| Compound | Symmetry | Method | Convex hull distance ΔE$_{hull}$ [meV/atom] | Cohesive energy per atom [eV/atom] | Density of states at the Fermi level [per eV per atom] | Unenhanced Sommerfeld coefficient γ [mJ/(mol K²)] | Density [g/cm^3] |
|---|---|---|---|---|---|---|---|
| ScAgSi | Pnma | r2SCAN | 29 | 4.41 | 0.12 | 0.87 | 5.66 |
| BaMg$_4$Ge$_2$ | P4$_2$/mnm | r2SCAN | 51 | 2.76 | 0.36 | 5.88 | 3.72 |